Simulation summary

- AlIn2TlF6 [P-1, no. 2]: r²SCAN effective electron mass at 16° to the [101] direction 0.39 m0, effective electron mass at 27° to the [1−1−1] direction 0.47 m0, effective electron mass at 16° to the [11−1] direction 0.88 m0
- Sr(NH3)2Cl2 [C2/m]: r2SCAN+rVV10 electron effective mass along a direction 2° from [001] 0.47 m0, electron mass transverse to that direction 0.49 m0